| Compound | Space group | Method | Surface energy [J/m²] |
|---|---|---|---|
| (010) Bi2 O5 Ti1 surface | Cmc2_1, no. 36 | r²SCAN+rVV10 | 0.9 |